Task: estimate the r²SCAN+D3(BJ) result for Ti3Se2 (space group No. 139).
Answer: unit cell volume 182.6 Å³, number of formula units Z 2 and volume per atom 18.26 Å³

Task: estimate the SevenNet-0 (machine-learned potential) result for Cu2Ni (space group No. 71).
Answer: unit cell volume 68.34 Å³ and number of atoms in the cell 6

Task: estimate the r²SCAN+rVV10 result for Pb2SrO2I2 (space group No. 12).
Answer: unit cell volume 394.4 Å³ and number of atoms in the cell 14

Q: What does r²SCAN+rVV10 give for RbCsO (space group No. 62)?
A: The volume of the conventional unit cell is 302.0 Å³ and the number of atoms in the cell is 12.

Task: estimate the vdW-DF2 result for Ti4AgC2Sb (space group P-6m2).
Answer: unit cell volume 125.8 Å³ and number of formula units Z 1

Task: estimate the r²SCAN+rVV10 result for lead bromoiodide (space group No. 62).
Answer: unit cell volume (Z = 4) 403.7 Å³

Task: estimate the PBEsol result for B2 scandium monoantimonide.
Answer: conventional cell volume 45.62 Å³, number of formula units Z 1 and volume per atom 22.81 Å³

Task: estimate the SevenNet-l3i5 (machine-learned potential) result for LiO (space group Pnma).
Answer: volume of the unit cell (16 atoms) 137.8 Å³ and volume per atom 8.610 Å³

Task: estimate the r2SCAN result for RhAlPtO6 (space group No. 163).
Answer: unit cell volume (18 atoms) 176.8 Å³

Q: What does r2SCAN give for NbHf4C5 (space group No. 166)?
A: The conventional cell volume (hexagonal axes, Z = 3) is 366.6 Å³.

Task: estimate the PBEsol result for AlMoTi2 (space group No. 225).
Answer: conventional cell volume (Z = 4) 248.6 Å³

Task: estimate the PET-OMAD-S (machine-learned potential) result for SiGe (space group No. 15).
Answer: cell volume V 308.5 Å³ and number of atoms in the cell 16

Task: estimate the r2SCAN result for HfGeO4 (space group Cmmm).
Answer: volume of the conventional unit cell 131.4 Å³ and number of atoms in the cell 12

Task: estimate the PBE+D3(BJ) result for copper monobromide (space group No. 194).
Answer: unit cell volume 85.47 Å³, number of atoms in the cell 4 and volume per atom 21.37 Å³

Q: What does r2SCAN give for ZnPtHfMg (space group No. 216)?
A: The unit cell volume is 262.7 Å³ and the number of atoms in the cell is 16.

Q: What does PET-OMat-S (machine-learned potential) give for CuBiSeO (space group No. 129)?
A: The conventional cell volume is 141.9 Å³, the number of atoms in the cell is 8 and the volume per atom is 17.73 Å³.

Q: What does r²SCAN+D3(BJ) give for GaAl3Se8 (space group No. 1)?
A: The unit-cell volume is 310.5 Å³ and the number of formula units Z is 1.

Q: What does SevenNet-l3i5 (machine-learned potential) give for Sn3NiBa (space group No. 107)?
A: The conventional cell volume is 262.1 Å³, the number of atoms in the cell is 10 and the volume per atom is 26.21 Å³.

Q: What does PBEsol give for Fe6BSi2 (space group P-62m)?
A: The volume of the conventional unit cell (9 atoms) is 93.43 Å³.

Task: estimate the r²SCAN+rVV10 result for TaClF8 (space group Pcca).
Answer: volume of the conventional unit cell 576.4 Å³, number of formula units Z 4 and volume per atom 14.41 Å³

Task: estimate the r²SCAN+rVV10 result for RuPoBr6 (space group No. 1).
Answer: unit cell volume 518.2 Å³ and number of atoms in the cell 16

Q: What does r²SCAN+D4 give for SbTe (space group No. 164)?
A: The cell volume V is 391.9 Å³ and the number of atoms in the cell is 12.

Q: What does TPSS give for ScSn2TaO6 (space group Amm2)?
A: The cell volume V is 277.4 Å³ and the number of formula units Z is 2.

Task: estimate the PBEsol result for RuNb3CN2 (space group No. 44).
Answer: unit-cell volume (14 atoms) 161.2 Å³ and volume per atom 11.51 Å³

Q: What does rMS-RPBEl give for GaAl2Sb2As (space group No. 107)?
A: The volume of the conventional unit cell is 263.7 Å³ and the number of atoms in the cell is 12.

Task: estimate the vdW-DF-C09 result for AlBa3O (space group No. 221).
Answer: conventional cell volume 157.5 Å³, number of atoms in the cell 5 and volume per atom 31.50 Å³

Task: estimate the SCAN result for GaScN2 (space group No. 156).
Answer: conventional cell volume 51.76 Å³ and number of atoms in the cell 4

Q: What does SevenNet-0 (machine-learned potential) give for AlSc3N4 (space group No. 221)?
A: The volume of the unit cell is 86.45 Å³ and the number of formula units Z is 1.

Q: What does optB88-vdW give for MgBaPH (space group No. 156)?
A: The unit cell volume is 86.50 Å³ and the number of formula units Z is 1.

Task: estimate the MS-PBEl result for CoNiSe2 (space group No. 166).
Answer: volume of the conventional unit cell (hexagonal axes, Z = 3) 218.5 Å³

Task: estimate the r2SCAN result for In2Zn2Y3 (space group No. 12).
Answer: conventional cell volume 346.2 Å³ and number of atoms in the cell 14

Q: What does r2SCAN give for MgHf2N3 (space group Pnma)?
A: The volume of the unit cell is 268.8 Å³, the number of formula units Z is 4 and the volume per atom is 11.20 Å³.